Calculated properties

compound & symmetry & theory & result \\
\hline
Ga2Al3P5 & Imm2 & DFT (PBEsol) & unit cell volume 406.7 Å³; number of atoms in the cell 20 \\
SnSi4C3Ge2 & #8 & DFT (r2SCAN) & unit cell volume 299.6 Å³; number of formula units Z 2 \\
PtSi & P4/nmm & DFT (r2SCAN) & unit-cell volume (4 atoms) 58.08 Å³; volume per atom 14.52 Å³ \\
Cs3Co2Cl8 & #166 & r²SCAN+U+rVV10 & unit cell volume (hexagonal axes) 1228 Å³; number of atoms in the cell 39 \\
Zn3AlCrN4 & #156 & DFT (r2SCAN) & cell volume (9 atoms) 96.39 Å³ \\
calcium perrhenate & #126 & DFT (r2SCAN) & cell volume (22 atoms) 395.3 Å³; volume per atom 17.97 Å³ \\
SrCaRu2O6 & #121 & MACE-MPA-0 (machine-learned potential) & unit-cell volume 243.9 Å³; number of formula units Z 2 \\
Sc4GaAl2N7 & R3m & PET-OMat-S+D3(BJ) (machine-learned potential) & conventional cell volume (hexagonal axes) 425.2 Å³; number of atoms in the cell 42 \\
Pd2Cd5Cu & #65 & DFT (PBEsol) & cell volume V 272.3 Å³; number of atoms in the cell 16 \\
In2Ga3Sb5 & #119 & DFT (PBEsol) & unit cell volume (20 atoms) 618.3 Å³ \\
monoclinic dicopper tin trisulfide & - & PET-MAD-S 1.6 (machine-learned potential) & volume of the conventional unit cell 479.6 Å³; number of formula units Z 4 \\
Er2CuAl & #123 & DFT (r2SCAN) & unit cell volume (4 atoms) 84.84 Å³ \\